intermetallic SrTa₂Ir₂ (#139)
functional: r²SCAN
interband part of Im ε(ω) at a photon energy of 0.5 eV: 29
interband part of Im ε(ω) at a photon energy of 0.75 eV: 40
interband part of Im ε(ω) at a photon energy of 1 eV: 25
interband part of Im ε(ω) at a photon energy of 1.25 eV: 16
interband part of Im ε(ω) at a photon energy of 1.5 eV: 13
interband part of Im ε(ω) at a photon energy of 2 eV: 15